At the MACE-MPA-0 (machine-learned potential) level, cubic MgNi₂ (#227) shows a unit cell volume of 315.6 Å³, a number of atoms in the cell of 24 and a volume per atom of 13.15 Å³.

According to HSE06, Ag3CdHg2P3S12 (C2) has a unit cell volume (Z = 2) of 1043 Å³.

At the r2SCAN level, orthorhombic Sc₂ZrCu₃ (#65) shows a unit cell volume of 205.1 Å³, a number of atoms in the cell of 12 and a volume per atom of 17.09 Å³.

At the mBEEF level, hexagonal SrPt₂Cd₃ (#191) shows a unit cell volume of 131.9 Å³ and a number of formula units Z of 1.

According to Stillinger-Weber (force field), tetragonal Zn₂SSe (#122) has a unit cell volume of 343.7 Å³ and a number of atoms in the cell of 16.

At the PBE level, monoclinic Ba₂LaNbO₆ (#12) shows a unit cell volume (20 atoms) of 330.0 Å³.

At the r2SCAN level, Ir (C2/m) shows a unit cell volume (104 atoms) of 1517 Å³ and a volume per atom of 14.59 Å³.

According to r2SCAN, monoclinic LaLu₃N₂Se₂F₂ (#8) has a unit cell volume of 377.9 Å³ and a number of atoms in the cell of 20.

At the PET-OMat-S (machine-learned potential) level, orthorhombic CuNiO₂ (#47) shows a unit cell volume (Z = 1) of 37.87 Å³ and a volume per atom of 9.467 Å³.

According to EAM (force field), orthorhombic FeCo₂PtNi₄ (#47) has a unit cell volume (Z = 1) of 90.29 Å³.

According to r2SCAN, tetragonal Co₂PtSi₂ (#127) has a unit cell volume of 116.3 Å³ and a number of formula units Z of 2.

According to LDA, rhombohedral Ge₂SeTe (#160) has a unit cell volume (hexagonal axes) of 301.3 Å³, a number of formula units Z of 3 and a volume per atom of 25.11 Å³.

At the PBEsol level, Cd3ZnSe4 (P21) shows a unit cell volume of 426.2 Å³ and a number of formula units Z of 2.

At the r2SCAN level, KMnF3 (I4/mcm) shows a unit cell volume of 291.0 Å³ and a number of formula units Z of 4.

At the r2SCAN level, tetragonal WCo₄Al₃ (#139) shows a unit cell volume (16 atoms) of 192.7 Å³.

According to r2SCAN, CuPt-ordered InGaP2 (R3m) has a unit cell volume (hexagonal axes) of 275.4 Å³ and a number of atoms in the cell of 12.

According to r2SCAN, orthorhombic La₂NiHfS₅ (#36) has a unit cell volume (Z = 4) of 743.0 Å³.

At the r2SCAN level, trigonal MoTi₂SiC₄ (#156) shows a unit cell volume of 98.53 Å³ and a number of atoms in the cell of 8.

At the PBEsol level, GeSiO4 (Cmmm) shows a unit cell volume of 104.4 Å³, a number of formula units Z of 2 and a volume per atom of 8.701 Å³.

At the SevenNet-l3i5 (machine-learned potential) level, Ga3AlSb4 (Pc) shows a unit cell volume of 475.1 Å³ and a number of formula units Z of 2.

At the MACE-MPA-0 (machine-learned potential) level, hexagonal LaYRu₆B₄ (#191) shows a unit cell volume of 164.1 Å³ and a number of atoms in the cell of 12.

According to r2SCAN, rhombohedral Li₃InPu₃S₈ (#166) has a unit cell volume (hexagonal axes) of 995.4 Å³ and a number of atoms in the cell of 45.

According to r²SCAN+rVV10, cubic La₄AuTe₃ (#221) has a unit cell volume of 263.4 Å³ and a number of atoms in the cell of 8.

At the PET-OMat-S (machine-learned potential) level, tetragonal GeSb₂Se₄ (#119) shows a unit cell volume (14 atoms) of 375.1 Å³.